r²SCAN gives ordered BaMg1.5Cd0.5 in P63/mmc a conventional cell volume of 387.1 Å³ and a number of atoms in the cell of 12.